First-principles data

Compound  Symmetry  Method  Formation energy [eV/atom]
Cr2N7Sr5  P-1  r²SCAN  -1.09